Simulation summary

We ran r2SCAN+rVV10 on a-HfTaSiO<sub>x</sub> (Hf:Ta:Si = 55:27:18) (remark: a learned potential made the glass) and found that its density is 7.53 g/cm³.
We ran HSE06 hybrid DFT on rhombohedral Li<sub>2</sub>BaCd<sub>2</sub>Ge<sub>2</sub> (lithium barium cadmium germanide) [R-3m] and found that its calculated band gap is 0.00 eV.
When cubic CaTiO3 [Pm-3m] is calculated with r2SCAN meta-GGA, the mean Bader basin volume (Ca) is 12.2 Å³, the mean Bader basin volume (Ti) is 6.4 Å³ and the mean Bader basin volume (O) is 12.8 Å³.
We ran r2SCAN meta-GGA on thortveitite-type calcium pyroarsenate [C2/m] (remark: has imaginary modes) and found that its most imaginary phonon frequency is -78 cm-1, its highest phonon frequency is 981 cm-1 and its highest longitudinal phonon frequency at gamma is 981 cm-1.
When tetragonal Ag<sub>4</sub>SeS [P4mm] is calculated with r2SCAN meta-GGA, the electron mass (in the ab plane) is 0.16 m_e and the electron mass (along c) is 0.94 m_e.
We ran r2SCAN meta-GGA on Ca2PdCu3Sn4 [P-4m2] and found that its interband ε2 (3 eV) is 11 and its interband ε2 (5 eV) is 6.2.
When orthorhombic Ag<sub>2</sub>HgCdF<sub>8</sub> (silver mercury cadmium fluoride) [F222] is calculated with r2SCAN shifted to the HSE06 gap, the refractive index at long wavelengths is 1.76, the electronic permittivity is 3.09, the refractive index at 589 nm is 1.81, the birefringence at long wavelengths is 0.209, the birefringence at 589 nm is 0.249 and the Abbe number is 17.
When tetragonal HfZrNi<sub>2</sub>Au<sub>2</sub>Si<sub>4</sub> [P-4m2] (1 + 1 superlattice) is calculated with PET-OMat-S (machine-learned potential), the volume is 15.4 Å³/atom.
When monoclinic C<sub>3</sub>H<sub>8</sub>O<sub>6</sub>P<sub>2</sub>Zn [P2<sub>1</sub>/c] is calculated with r2SCAN+rVV10, the shear modulus is 13.7 GPa, the Young's modulus is 35.2 GPa, the Poisson ratio is 0.29, the density is 2.34 g/cm³, the hydrostatic bulk modulus is 24.1 GPa and the universal anisotropy index is 1.9.
When monoclinic NaAsSe<sub>2</sub> [Cc] is calculated with r2SCAN meta-GGA, the electronic permittivity by r2SCAN is 6.56.
We ran r2SCAN+U on tetragonal Mn<sub>2</sub>VO<sub>6</sub> (manganese vanadium oxide) [P4<sub>2</sub>/mnm] and found that its electron mass (in the ab plane) is 0.96 m_e and its electron mass (along c) is 2.2 m_e.
When LaCo4Ge6 [I-42m] is calculated with r2SCAN meta-GGA, the electrons per atom (filled shells, La 5d) is 2.4, the band centre from the Fermi level (filled shells, La 5d) is -3.78 eV, the electrons per atom (filled shells, La 4f) is 0.2, the band centre from the Fermi level (filled shells, La 4f) is -2.18 eV, the electrons per atom (filled shells, Co 3d) is 8.0 and the band centre from the Fermi level (filled shells, Co 3d) is -2.14 eV.
When Nb3Cr8Al [R3m] is calculated with r2SCAN meta-GGA, the net moment is 0.00 μB/atom.
When rhombohedral BaRh(BO<sub>3</sub>)<sub>2</sub> [R-3] is calculated with r2SCAN meta-GGA, the mean phonon frequency is 498 cm-1, the Debye temperature of the mean phonon frequency is 955 K, the widest phonon gap is 188 cm-1, the zero point energy is 92.6 meV/atom and the isochoric specific heat at 298 K is 0.452 J/(g K).
When monoclinic Rb<sub>2</sub>Gd<sub>4</sub>Ag<sub>4</sub>S<sub>9</sub> (rubidium gadolinium silver sulfide) [C2/m] is calculated with r2SCAN meta-GGA, the largest spin moment within a sphere is 6.97 μB.
We ran r2SCAN+rVV10 on a-SiLaSrO<sub>x</sub> (Si:La:Sr = 56:35:9) (remark: a learned potential made the glass; this method failed its lab check; its conductivities tend to be low) and found that its Allen-Feldman thermal conductivity (100 K) is 0.359 W/(m K), its Allen-Feldman thermal conductivity (150 K) is 0.465 W/(m K), its Allen-Feldman thermal conductivity (200 K) is 0.537 W/(m K), its Allen-Feldman thermal conductivity (250 K) is 0.587 W/(m K), its Allen-Feldman thermal conductivity (400 K) is 0.677 W/(m K) and its Allen-Feldman thermal conductivity (500 K) is 0.709 W/(m K).
When hexagonal SrYSi<sub>4</sub>N<sub>7</sub> [P6<sub>3</sub>mc] is calculated with r2SCAN meta-GGA, the field gradient Vzz (Sr) is 0.065 ×10²¹ V/m², the field gradient's asymmetry (Sr) is 0.00, the quadrupole coupling size (Sr) is 0.478 MHz, the highest NQR line (Sr) is 0.080 MHz, the field gradient Vzz (Y) is -1.45 ×10²¹ V/m² and the field gradient's asymmetry (Y) is 0.00.
When tetragonal VRhPdCu intermetallic [P4mm] is calculated with r2SCAN meta-GGA, the resistivity times mean free path along worst axis is 49.0 ×10⁻¹⁶ Ω m².
When BaAl2SnO6 [P4/mmm] is calculated with r2SCAN meta-GGA, the energy of formation is -2.50 eV/atom.
When tetragonal Hf<sub>2</sub>N (dihafnium nitride) [I4<sub>1</sub>/amd] is calculated with DFT-LDA, the energy of formation is -1.52 eV/atom.
We ran r2SCAN+rVV10 on C17H16N4 [Pc] and found that its energy of formation is 0.05 eV/atom.
When rhombohedral Rb<sub>3</sub>Tl<sub>3</sub>PbO<sub>8</sub> (rubidium thallium lead oxide) [R-3m] is calculated with r2SCAN meta-GGA, the mean electron mass is 0.36 m_e.
We ran PBE0 on tetragonal Ag<sub>5</sub>HCl<sub>4</sub> [I4/mmm] (on the lattice of Na5HCl4) and found that its calculated band gap is 2.33 eV.
We ran HSE06 hybrid DFT on monoclinic BaAgCdCl<sub>6</sub> (barium silver cadmium chloride) [C2] and found that its calculated band gap is 1.59 eV.